{"compound": "Fr2NiH6", "space_group": "Fm-3m", "method": "r²SCAN", "unit cell volume (Z = 4) [Å³]": 719.3}
{"compound": "caesium magnesium fluoride", "space_group": "No. 221", "method": "HSE06", "cell volume (5 atoms) [Å³]": 74.65}
{"compound": "Co1 Cu3", "space_group": "No. 59", "method": "PBEsol", "remark": "not the ground state", "volume of the conventional unit cell (Z = 2) [Å³]": 88.78}
{"compound": "C1 Si14 Sn1", "space_group": "No. 111", "method": "PET-OMat-S (machine-learned potential)", "volume of the unit cell [Å³]": 313.3, "number of atoms in the cell": 16}
{"compound": "BeTe", "space_group": "F-43m", "method": "SevenNet-0+D3(BJ) (machine-learned potential)", "cell volume [Å³]": 174.5, "number of formula units Z": 4, "volume per atom [Å³]": 21.82}
{"compound": "Cl4 Cs1 O1 V1", "space_group": "No. 5", "method": "HSE06", "unit-cell volume [Å³]": 425.4, "number of formula units Z": 2}
{"compound": "tetragonal diruthenium trisilicide", "space_group": "No. 116", "method": "r²SCAN", "volume of the unit cell [Å³]": 274.8, "number of formula units Z": 4, "volume per atom [Å³]": 13.74}
{"compound": "C4 Ge1 Si4 Sn1", "space_group": "No. 8", "method": "PBEsol", "volume of the unit cell [Å³]": 260.2, "number of formula units Z": 2}
{"compound": "O1 S2 Y2", "space_group": "No. 36", "method": "MACE-MPA-0+D3(BJ) (machine-learned potential)", "volume of the conventional unit cell [Å³]": 383.6, "number of formula units Z": 4, "volume per atom [Å³]": 19.18}
{"compound": "LaRhZn2", "space_group": "Pmmn", "method": "r²SCAN", "cell volume V (Z = 2) [Å³]": 155.0}
{"compound": "ThOS", "space_group": "P4/nmm", "method": "r²SCAN", "unit cell volume [Å³]": 107.1, "number of atoms in the cell": 6}
{"compound": "ullmannite-type PdSbSe", "method": "PET-MAD-S 1.6 (machine-learned potential)", "conventional cell volume (12 atoms) [Å³]": 262.1}